Computed values

Crystal  Symmetry  Case  Theory  Remark  Surface ionization potential (semilocal DFT) [eV]  E_vac − E_CBM (semilocal DFT) [eV]
Ge7Se12F4 (001) surface  P-4, No. 81  -  r²SCAN+rVV10  -  7.46  5.43
Ra3Ba4O12 (001) surface  I4/mmm, No. 139  atoms: as cut  r2SCAN meta-GGA  from the mean of two faces 0.6 eV apart  3.29  1.53
Ge2Se3S (101) surface  C2, No. 5  -  r²SCAN+rVV10  -  6.11  4.21